Calculated properties

beta-Nb2C (P-31m) was studied in r²SCAN, where its Nb root mean square displacement (1D RMSD) at 298 K equals 0.054 Å and its C root mean square displacement (1D RMSD) at 298 K equals 0.062 Å.
Tl3PS4 (Pnma) was studied in r²SCAN+rVV10, where its Tl root mean square displacement (1D RMSD) at 298 K equals 0.184 Å, its P root mean square displacement (1D RMSD) at 298 K equals 0.135 Å and its S root mean square displacement (1D RMSD) at 298 K equals 0.159 Å.
wadeite-type Rb2SnSi3O9 was studied in r²SCAN, where its Rb root mean square displacement (1D RMSD) at 298 K equals 0.120 Å, its Sn root mean square displacement (1D RMSD) at 298 K equals 0.065 Å, its Si root mean square displacement (1D RMSD) at 298 K equals 0.068 Å and its O root mean square displacement (1D RMSD) at 298 K equals 0.100 Å.
Within r²SCAN+rVV10, Ag3NbSe2S2 (Cmm2) is found to have an Ag root mean square displacement (1D RMSD) at 298 K of 0.183 Å, a Nb root mean square displacement (1D RMSD) at 298 K of 0.108 Å, a Se root mean square displacement (1D RMSD) at 298 K of 0.147 Å and a S root mean square displacement (1D RMSD) at 298 K of 0.143 Å.